We ran r2SCAN+rVV10 shifted to the HSE06 gap on Rb3Pr2HoTe6 (C2/m) (remark: 4f levels left out) and found that its theoretical onset above band gap is 0.76 eV, its onset of direct absorption at 10 per μm is 2.80 eV, its direct absorption at 589 nm is 0.00 per μm and its efficiency of an ideal solar cell 0.5 μm thick by direct absorption is 6.3 %.

When BiOS (I4/mmm) is calculated with r2SCAN+rVV10 shifted to the HSE06 gap, the theoretical onset above band gap is 0.89 eV, the onset of direct absorption at 10 per μm is 2.19 eV, the direct absorption at 589 nm is 8.0 per μm and the efficiency of an ideal solar cell 0.5 μm thick by direct absorption is 10.8 %.